Simulation summary

Ga8RhZr2 (space group P4/mmm, no. 123)
functional: r2SCAN meta-GGA
remark: metallic, and in good metals electrons carry most of the heat
B/G: 2.32
compressional wave velocity: 4.85 km/s
sound velocity vT (shear mode): 2.54 km/s
average sound speed v_avg: 2.84 km/s
θ_Debye: 329 K
minimum lattice thermal conductivity: 0.84 W m⁻¹ K⁻¹